Calculations on CsAuPaS₃ [Cmcm, No. 63] with r2SCAN+rVV10 yield an average Bader volume per Cs atom of 35.9 Å^3, an average Bader volume per Au atom of 22.7 Å^3, an average Bader volume per Pa atom of 19.9 Å^3 and an average Bader volume per S atom of 28.8 Å^3. With r²SCAN, we obtain for Sm3MnAlS7 [P63] an average Bader volume per Sm atom of 17.7 Å^3, an average Bader volume per Mn atom of 10.8 Å^3, an average Bader volume per Al atom of 4.9 Å^3 and an average Bader volume per S atom of 27.2 Å^3. Calculations on hexagonal Gd2O2S [P-3m1] with r²SCAN yield an average Bader volume per Gd atom of 15.2 Å^3, an average Bader volume per O atom of 14.2 Å^3 and an average Bader volume per S atom of 26.9 Å^3. With r²SCAN, we obtain for Ti6CN5 [C2/m] an average Bader volume per Ti atom of 7.7 Å^3, an average Bader volume per C atom of 11.9 Å^3 and an average Bader volume per N atom of 11.4 Å^3. With r²SCAN, we obtain for YZrFe₁₀ [Pmmm, No. 47] an average Bader volume per Y atom of 14.8 Å^3, an average Bader volume per Zr atom of 14.9 Å^3 and an average Bader volume per Fe atom of 14.3 Å^3. With r²SCAN, we obtain for K₂PaSbO₆ [P4/mmm, No. 123] an average Bader volume per K atom of 17.1 Å^3, an average Bader volume per Pa atom of 15.1 Å^3, an average Bader volume per Sb atom of 9.3 Å^3 and an average Bader volume per O atom of 14.4 Å^3. With r2SCAN+rVV10, we obtain for CsPtNpS₃ [Cmcm, No. 63] an average Bader volume per Cs atom of 34.6 Å^3, an average Bader volume per Pt atom of 21.1 Å^3, an average Bader volume per Np atom of 18.3 Å^3 and an average Bader volume per S atom of 26.5 Å^3. With r²SCAN, we obtain for Mo5Cr [Cmmm] an average Bader volume per Mo atom of 15.7 Å^3 and an average Bader volume per Cr atom of 11.9 Å^3. Calculations on MgZn₂O₃ [Immm, No. 71] with r²SCAN yield an average Bader volume per Mg atom of 4.5 Å^3, an average Bader volume per Zn atom of 8.5 Å^3 and an average Bader volume per O atom of 12.0 Å^3. With r²SCAN, we obtain for BaAg₆In₁₂ [R-3m, No. 166] an average Bader volume per Ba atom of 31.7 Å^3, an average Bader volume per Ag atom of 22.5 Å^3 and an average Bader volume per In atom of 25.1 Å^3. Calculations on YFe2Si2B [P4/mmm] with r²SCAN yield an average Bader volume per Y atom of 14.2 Å^3, an average Bader volume per Fe atom of 11.5 Å^3, an average Bader volume per Si atom of 17.1 Å^3 and an average Bader volume per B atom of 9.6 Å^3. Calculations on MgCr2Ir3 [P4/mmm] with r²SCAN yield an average Bader volume per Mg atom of 5.1 Å^3, an average Bader volume per Cr atom of 9.3 Å^3 and an average Bader volume per Ir atom of 20.3 Å^3. With r²SCAN, we obtain for Pd2PtZn9 [P-1] an average Bader volume per Pd atom of 17.4 Å^3, an average Bader volume per Pt atom of 20.2 Å^3 and an average Bader volume per Zn atom of 12.8 Å^3. With r2SCAN+U, we obtain for KW3Cl9 [P-31m] an average Bader volume per K atom of 24.4 Å^3, an average Bader volume per W atom of 14.8 Å^3 and an average Bader volume per Cl atom of 29.2 Å^3. Calculations on Eu2(CN2)F2 [P-3m1] with r²SCAN yield an average Bader volume per Eu atom of 19.2 Å^3, an average Bader volume per C atom of 8.6 Å^3, an average Bader volume per N atom of 19.6 Å^3 and an average Bader volume per F atom of 14.8 Å^3. With r²SCAN, we obtain for Yb2PdGe6 [Amm2] an average Bader volume per Yb atom of 16.1 Å^3, an average Bader volume per Pd atom of 20.1 Å^3 and an average Bader volume per Ge atom of 21.4 Å^3.